* IrZn4Zr5 (P4/mmm): DFT (r2SCAN) E_above_hull 37 meV/atom, cohesive energy of the solid 4.58 eV atom⁻¹, density of states at the Fermi level 0.41 per eV per atom, Sommerfeld parameter γ from the bare DOS at E_F 9.7 mJ/(mol K²), ρ 8.28 g/cc, SOC-corrected formation energy -0.433 eV atom⁻¹